Calculated properties

Q: What does PBEsol give for Mg2Zn3O5 [Imm2, no. 44]?
A: The unit cell volume is 236.9 Å³, the number of formula units Z is 2 and the volume per atom is 11.85 Å³.

Q: What does PET-OMAD-S (machine-learned potential) give for wurtzite cadmium selenide?
A: The unit cell volume (Z = 2) is 112.6 Å³ and the volume per atom is 28.16 Å³.